Computed values

Formula & Symmetry & Case & Theory & Total (electronic + ionic) dielectric constant & experiment \\
\hline
BaYCuCoO₅ & P4mm & - & r2SCAN+U and HSE06 & 17 & - \\
CaLa2Se4 & I-42d & - & r2SCAN and r2SCAN+rVV10 & 20 & - \\
MgSc₂HfO₆ & R3 & - & GGA-PBEsol & 17 & - \\
BaGa₂Ge₂O₈ & P2₁/c & - & HSEsol & 7 & static permittivity = 7 (P21/a, ceramic, at ~13 GHz, 98% dense) \\
Cs2HgClBr3 & Immm & - & r²SCAN & 10 & - \\
BaCaPCl & R3m & - & GGA-PBEsol & 16 & - \\
Y3Lu3WO12 & R3 & - & r2SCAN+D3(BJ) & 22 & - \\
ZnNiF4 & Cmmm & - & r2SCAN+U and HSE06 & 6 & - \\
BaGa₂GeS₆ (BGGS) & P1 & - & r²SCAN & 13 & - \\
SrSnO₃ (strontium tin oxide) & Imma & +6.75% shear strain between [001] and [100] & r2SCAN+D3(BJ)-ATM & 17 & unstrained SrSnO3 (Pnma): static permittivity = 12 (ceramic) \\
KLaO₂ & P6₃/mmc & - & GGA-PBEsol & 18 & - \\
SbO(SO4) & P-1 & - & r²SCAN & 21 & - \\
LaO(NO₃) (lanthanum oxide nitrate) & Pcca & - & r2SCAN and r2SCAN+rVV10 & 11 & - \\
ordered IrAsTe₀.₇₅Se₀.₂₅ & R3 & - & GGA-PBEsol & 25 & - \\
CuScAs₂O₇ & C2 & - & r²SCAN & 13 & - \\